Simulation summary

r²SCAN gives orthorhombic Hf2ZrGa3Al6 (Fmmm, no. 69) a volume of the unit cell (48 atoms) of 823.4 Å³.
PBEsol gives trigonal ordered Hg0.5Zn0.5S (P3m1, no. 156) a volume of the unit cell (4 atoms) of 88.80 Å³.
r2SCAN+rVV10 gives NbPdB (Cmcm) a volume of the unit cell (12 atoms) of 148.6 Å³.
r²SCAN gives tetragonal Co3Ge (I4/mmm, no. 139) (remark: doubtful) a volume of the unit cell of 89.66 Å³ and a number of atoms in the cell of 8.